DFT results

We ran LDA on Ti3Cu2In3 (P-62m) (+1.6% biaxial strain in the (0001) plane) and found that its magnetic moment is 0.0 μB per atom.
When TiMoFe₂As₄ (Pm, monoclinic) is calculated with r²SCAN, the magnetic moment is 0.7 μB per atom.
When ScRuPdSn (F-43m) is calculated with r²SCAN, the magnetic moment is 0.0 μB per atom.
When AgBi₇O₈Cl₈ (P4mm, tetragonal) is calculated with HSE06+D3, the magnetic moment is 0.0 μB per atom.
When magnesiochromite (magnesium chromite) is calculated with r2SCAN+U, the magnetic moment is 0.0 μB per atom.
We ran r2SCAN+U on Mg3MnO4 (Cmmm) and found that its magnetic moment is 0.0 μB per atom.
When BaRuCoO5 (C2/c) is calculated with r²SCAN (remark: doubtful), the magnetic moment is 0.1 μB per atom.
When VNiCuZn (P4mm, tetragonal) is calculated with r²SCAN, the magnetic moment is 0.0 μB per atom.
We ran r2SCAN+rVV10 on Na₂InPuI₆ (R3, rhombohedral) and found that its magnetic moment is 0.5 μB per atom.
When GdFeO3-type lanthanum titanium trioxide is calculated with r2SCAN+U, the magnetic moment is 0.0 μB per atom. In the lab, LaTiO3 (phase not stated) shows a saturation moment per atom of 0.0014 μB (4.2 K, weak ferromagnet).
When ZnIn₂GeN₄ (Pmn2₁, orthorhombic) is calculated with r²SCAN, the magnetic moment is 0.0 μB per atom.
We ran r²SCAN on Mn23C6 (Fm-3m) and found that its magnetic moment is 0.3 μB per atom.
We ran r²SCAN on calcium carbodiimide (R3̄m, rhombohedral) and found that its magnetic moment is 0.0 μB per atom.
When VPd₃ (P6₃/mmc, hexagonal) (+1.5% (0001) biaxial strain, out-of-plane dimension fixed) is calculated with HSE, the magnetic moment is 0.5 μB per atom.
We ran HSE06+D3 on Pb₃Bi₂Te₂Se₄ (R3̄m, rhombohedral) and found that its magnetic moment is 0.0 μB per atom.
When Cu₃GeP₇ (P2₁/m, monoclinic) is calculated with r²SCAN, the magnetic moment is 0.0 μB per atom.
When LaY (R3m, rhombohedral) is calculated with r²SCAN, the magnetic moment is 0.1 μB per atom.
We ran LDA on VMn₂Si (P4/mmm, tetragonal) and found that its magnetic moment is 0.1 μB per atom.
We ran r2SCAN+rVV10 on Ni₂HfZrS₆ (P3m1, trigonal) and found that its magnetic moment is 0.0 μB per atom.
We ran r2SCAN+rVV10 on CrRuO5 (P-1) and found that its magnetic moment is 0.1 μB per atom.
When GdCoTeO₆ (P3̄1c, trigonal) is calculated with r2SCAN+U, the magnetic moment is 0.8 μB per atom.
When Np₂O₃Cl₄ (P1̄, triclinic) is calculated with r2SCAN+rVV10, the magnetic moment is 0.0 μB per atom.
We ran HSE on CuCdO2 (P2/c) (remark: the magnetic order is undecided) and found that its magnetic moment is 0.0 μB per atom.
When TaTiCo₆ (Pmm2, orthorhombic) (-1% (001) biaxial strain) is calculated with GGA-PBEsol, the magnetic moment is 0.6 μB per atom.